Calculated properties

Q: What does r2SCAN give for Sc5Hf5Ge6 [Amm2]?
A: The magnetic moment is 0.00 μB per formula unit.

Q: What does r2SCAN give for Na3B7O12 [I-43d]?
A: The magnetic moment is 0.00 μB per formula unit.

Task: estimate the revPBE result for FePtNi [P3m1] (remark: another spin order may be lower).
Answer: magnetic moment 3.84 μB per formula unit

Q: What does r2SCAN give for LiCr5Se8 [R3m]?
A: The magnetic moment is 15.00 μB per formula unit.

Task: estimate the r2SCAN result for Mn5Cd2Si [I4/mmm] (remark: the magnetic order is undecided).
Answer: magnetic moment 2.74 μB per formula unit

Task: estimate the r2SCAN result for TiW3N4 [Pm-3m].
Answer: magnetic moment 0.00 μB per formula unit

Q: What does r2SCAN+rVV10 give for SrGaSiH [P3m1]?
A: The magnetic moment is 0.00 μB per formula unit.

Q: What does r2SCAN give for Sr3Mn2O7 [I4/mmm]?
A: The magnetic moment is 0.00 μB per formula unit.

Task: estimate the r2SCAN+rVV10 result for Li2BaGeTe4 [I-42m].
Answer: magnetic moment 0.00 μB per formula unit

Task: estimate the r2SCAN+U result for NdFeO3 perovskite (remark: 4f moments left out).
Answer: magnetic moment 0.00 μB per formula unit

Task: estimate the HSE06 result for Fe2Rh8Zn2SnPb3 [I4/mmm] (remark: doubtful: the run may have ended in a false, metastable or unconverged electronic or spin state; another spin order may be lower).
Answer: magnetic moment 8.65 μB per formula unit

Task: estimate the r2SCAN+rVV10 result for Rb2NaAs [P63/mmc].
Answer: magnetic moment 0.00 μB per formula unit

Q: What does r2SCAN give for CoZr2SnTe2 [P-4m2]?
A: The magnetic moment is 0.00 μB per formula unit.

Task: estimate the r2SCAN result for KPtSn2 [Cmcm].
Answer: magnetic moment 0.00 μB per formula unit

Q: What does PBEsol give for CdSn3P8 [R-3]?
A: The magnetic moment is 0.00 μB per formula unit.

Task: estimate the r2SCAN+rVV10 result for Sc6ZnTe2 [P-62m].
Answer: magnetic moment 0.00 μB per formula unit